Computed values

Sc2TiInN in P4/mmm, no. 123 was studied in r2SCAN meta-GGA, where its plasma frequency ω_p equals 2.70 eV, its rms band velocity at the Fermi level equals 3.37 ×10⁵ m/s, its figure of merit ρ_0λ equals 22.9 ×10⁻¹⁶ Ω m², its minimum plasma frequency equals 2.47 eV, its maximum plasma frequency equals 3.12 eV and its electrical resistivity times electron mean free path (ρ·λ) for transport along the best axis equals 18.1 ×10⁻¹⁶ Ω m². dichromium nitride (Cr2N) in P-31m, no. 162 was studied in r2SCAN meta-GGA, where its plasma frequency ω_p equals 2.27 eV, its rms band velocity at the Fermi level equals 2.21 ×10⁵ m/s, its figure of merit ρ_0λ equals 23.0 ×10⁻¹⁶ Ω m², its minimum plasma frequency equals 2.11 eV, its maximum plasma frequency equals 2.56 eV and its electrical resistivity times electron mean free path (ρ·λ) for transport along the best axis equals 18.3 ×10⁻¹⁶ Ω m².